First-principles data

| Crystal | Space group | Method | Heat of formation [eV per atom] |
|---|---|---|---|
| PtAlO4 | I41md | r2SCAN | -1.68 |